When B4Nb3 (Immm, orthorhombic) is calculated with optB86b-vdW, the volume of the unit cell is 147.6 Å³, the number of atoms in the cell is 14 and the volume per atom is 10.54 Å³. When C2SeTeZr4 (P-6m2, hexagonal) is calculated with r²SCAN, the unit cell volume is 138.9 Å³ and the number of formula units Z is 1. We ran GGA-PBEsol on K2NiF4-type CdCl4Rb2 and found that its cell volume V is 431.3 Å³, its number of atoms in the cell is 14 and its volume per atom is 30.81 Å³. When PaPb3 (Pm-3m, cubic) is calculated with GGA-PBEsol, the volume of the unit cell (Z = 1) is 106.4 Å³ and the volume per atom is 26.61 Å³. When Au4Cu2ZrPbTe8 (Amm2) is calculated with r²SCAN, the unit-cell volume (32 atoms) is 984.4 Å³. We ran rigid-ion Morse (force field) on BaTiO3 (Amm2) (remark: doubtful) and found that its unit-cell volume (10 atoms) is 128.3 Å³. When Cd2HgS6Zn3 (P1, triclinic) is calculated with GGA-PBE, the cell volume (Z = 1) is 276.9 Å³. When ScRhAu2 (P4/mmm) is calculated with BEEF-vdW, the unit cell volume (Z = 1) is 69.19 Å³ and the volume per atom is 17.30 Å³.